MgSnCl6 (P312) was studied in r2SCAN+rVV10, where its volume of the unit cell (Z = 1) equals 202.8 Å³.

monoclinic intermetallic Sc$_{4}$Pd$_{3}$Au$_{2}$ (C2/m) was studied in DFT (r2SCAN), where its volume of the unit cell equals 325.3 Å³ and its number of atoms in the cell equals 18.

Within DFT (r2SCAN), hexagonal barium zinc germanide Ba$_{3}$Zn$_{2}$Ge$_{4}$ (P$\bar{6}$2m) is found to have a volume of the unit cell (9 atoms) of 247.0 Å³ and a volume per atom of 27.45 Å³.

Within HSE03, tetragonal intermetallic RhAg$_{2}$Zn$_{3}$ (P4/mmm) is found to have a volume of the unit cell (6 atoms) of 91.47 Å³.

Within r2SCAN+rVV10, hexagonal ordered In$_{0.5}$Ga$_{0.5}$S$_{0.5}$Se$_{0.5}$ (P$\bar{6}$m2) is found to have a volume of the unit cell (8 atoms) of 203.0 Å³.

Within DFT (PBE), orthorhombic ordered Hf$_{0.75}$Ti$_{0.25}$O$_{2}$ (Pmm2) is found to have a volume of the unit cell of 132.4 Å³ and a number of atoms in the cell of 12.

Hf3Co4Ge4 (Immm) was studied in BEEF-vdW, where its volume of the unit cell (Z = 2) equals 327.0 Å³ and its volume per atom equals 14.86 Å³.

monoclinic Y$_{3}$SbAsSe (C2) was studied in DFT-LDA, where its volume of the unit cell (Z = 2) equals 295.1 Å³ and its volume per atom equals 24.60 Å³.

tetragonal mercury niobium oxide HgNbO$_{3}$ (I4$_{1}$22) was studied in DFT (r2SCAN), where its volume of the unit cell (40 atoms) equals 610.4 Å³.

trigonal AlIn$_{2}$P$_{2}$Sb (P3m1) was studied in MS-B86bl, where its volume of the unit cell (6 atoms) equals 162.7 Å³.

orthorhombic intermetallic PdPt$_{5}$CoAl$_{2}$ (Fmm2) was studied in PET-OMat-S (machine-learned potential), where its volume of the unit cell equals 525.0 Å³ and its number of formula units Z equals 4.

Within DFT (r2SCAN), monoclinic Y$_{2}$O$_{4}$ (P2$_{1}$/c) is found to have a volume of the unit cell (Z = 2) of 173.4 Å³.

Within DFT (r2SCAN), BaBi2 (Fd-3m) is found to have a volume of the unit cell (24 atoms) of 880.2 Å³.

orthorhombic NbTaN$_{2}$Cl$_{2}$ (Pmm2) was studied in DFT (r2SCAN), where its volume of the unit cell equals 110.8 Å³ and its number of formula units Z equals 1.

orthorhombic intermetallic Zr$_{2}$AgIn (Pmmm) was studied in GAM, where its volume of the unit cell (Z = 1) equals 86.80 Å³ and its volume per atom equals 21.70 Å³.

Within SevenNet-l3i5 (machine-learned potential), rhombohedral zirconium niobium carbide ZrNbC$_{2}$ (R$\bar{3}$m) is found to have a volume of the unit cell (hexagonal axes) of 146.6 Å³ and a number of atoms in the cell of 12.

monoclinic AlN$_{2}$H$_{6}$I$_{3}$ (C2/m) was studied in r2SCAN+rVV10, where its volume of the unit cell (Z = 2) equals 409.9 Å³.

HFeSe2 (Pnnm) was studied in PET-OMat-S (machine-learned potential), where its volume of the unit cell (Z = 2) equals 112.7 Å³ and its volume per atom equals 14.09 Å³.

Within hybrid DFT (HSE06), MgZrZn (P4/nmm) is found to have a volume of the unit cell (6 atoms) of 119.0 Å³ and a volume per atom of 19.84 Å³.

rhombohedral B$_{6}$N$_{5}$Sb (R32) was studied in rVV10, where its volume of the unit cell (hexagonal axes) equals 424.4 Å³ and its number of formula units Z equals 3.

tetragonal ScSbS (P4/nmm) was studied in DFT (PBEsol), where its volume of the unit cell equals 126.5 Å³ and its number of formula units Z equals 2.

Within DFT (r2SCAN), orthorhombic iridium monophosphide (IrP) (Pnma) is found to have a volume of the unit cell (Z = 4) of 115.2 Å³.

Within rev-vdW-DF2, Y2STeSe (Cm) is found to have a volume of the unit cell of 871.7 Å³ and a number of atoms in the cell of 30.

monoclinic InGaRbCsO$_{4}$ (P2/m) was studied in r2SCAN+D3(BJ), where its volume of the unit cell equals 119.9 Å³ and its number of formula units Z equals 1.

Within DFT (r2SCAN), tetragonal ordered Cd$_{0.5}$Zn$_{0.5}$O (I$\bar{4}$2d) is found to have a volume of the unit cell of 221.3 Å³, a number of atoms in the cell of 16 and a volume per atom of 13.83 Å³.

Within DFT (PBE), orthorhombic tantalum rhodium silicide Ta$_{3}$Rh$_{2}$Si$_{3}$ (Cmcm) is found to have a volume of the unit cell (32 atoms) of 482.6 Å³.

Within r2SCAN+rVV10, triclinic C$_{14}$H$_{18}$N$_{2}$O$_{5}$ (P$\bar{1}$) is found to have a volume of the unit cell of 655.2 Å³ and a number of formula units Z of 2.

Sr3(BO3)2 (R-3c) was studied in DFT (PBEsol), where its volume of the unit cell (hexagonal axes, Z = 6) equals 873.8 Å³ and its volume per atom equals 13.24 Å³.

tetragonal scandium titanium nitride Sc$_{4}$TiN$_{5}$ (I4/mmm) was studied in DFT (r2SCAN), where its volume of the unit cell (Z = 2) equals 218.8 Å³ and its volume per atom equals 10.94 Å³.

Within hybrid DFT (HSE06), orthorhombic intermetallic TiTaMo$_{4}$ (Cmmm) is found to have a volume of the unit cell of 190.0 Å³, a number of atoms in the cell of 12 and a volume per atom of 15.83 Å³.

Within r2SCANh, trigonal IrGa$_{7}$In$_{6}$Ag$_{14}$O$_{28}$ (P$\bar{3}$) is found to have a volume of the unit cell of 733.6 Å³ and a number of atoms in the cell of 56.

triclinic zinc fluoride ZnF$_{6}$ (P$\bar{1}$) was studied in r2SCAN+rVV10, where its volume of the unit cell equals 87.50 Å³ and its number of atoms in the cell equals 7.